Simulation summary

At the DFT (r2SCAN) level, NiPt2Zn (Pmmm) shows a states at Fermi level with spin-orbit coupling of 0.44 per eV per atom and a cohesive energy with spin-orbit coupling of 4.42 eV/atom.